monoclinic Cs₄PbO₄ [P2₁/c, monoclinic]
functional: r2SCAN+rVV10
shear modulus: 8.8 GPa
Young's modulus: 23.7 GPa
Poisson ratio: 0.35
density: 5.72 g/cm³
hydrostatic bulk modulus: 25.8 GPa
universal anisotropy index: 1.0

SrAl12O19 [P63mc]
functional: r2SCAN
bulk modulus: 206 GPa

cubic ordered SrZr₀.₅Hf₀.₅O₃ [Fm3̄m, cubic], cell parameters taken from Sr₂ZrTiO₆
functional: r2SCAN
remark: doubtful
hole mass (harmonic mean over directions): 1.260 m_e

trigonal ordered In₀.₅Al₀.₅N [P3̄m1, trigonal]
functional: OFR2
hole mass (harmonic mean over directions): 0.946 m_e

Cu2Ga2SeS3 [C2], Dy on Cu's site
functional: r2SCAN with HSE06 band edges
remark: further charges may be stable; 4f levels left out
transition level above valence band (+2/0): 1.34 eV
transition level below conduction band (+2/0): 0.60 eV

C9H12BrNO3S [P-1]
functional: r2SCAN
r2SCAN gap without the coupling: 4.78 eV

La5Sb4S [Immm]
functional: r2SCAN+rVV10
interband ε2 (3 eV): 9.9
interband ε2 (5 eV): 8.3

Cu3InTiSe4 [P-43m]
functional: PBEsol
volume: 23.4 Å³ per atom

monoclinic NpSe₃ [P2₁/m, monoclinic]
functional: r2SCAN+rVV10
largest spin moment within a sphere: 3.07 μB

rhombohedral LiThNSe [R3̄m, rhombohedral], [112̄0], [11̄00] shear strain component = +2.25%
functional: MACE-MPA-0+D3(BJ) (machine-learned potential)
lowest optical phonon at the zone centre (negative if imaginary): 82.03 cm⁻¹

cubic Cu₂O [Pn3̄m, cubic], [110], [001] shear strain component = +1.5%
functional: PET-OMat-S+D3(BJ) (machine-learned potential)
lowest optical phonon at the zone centre (negative if imaginary): 45.70 cm⁻¹

β-Ga2O3 [C2/m], Al on Ga's site next to S on O's site
functional: r2SCAN
lowest energy found relative to the nearest pair (charge 0, 3.53 Å apart): -0.16 eV
lowest energy found relative to the nearest pair (charge 0, 3.65 Å apart): -0.15 eV
lowest energy found relative to the nearest pair (charge 0, 4.4 Å apart): -0.23 eV